Computed values

According to r2SCAN, CoAl2 in Fd-3m has a unit cell volume (Z = 32) of 1252 Å³.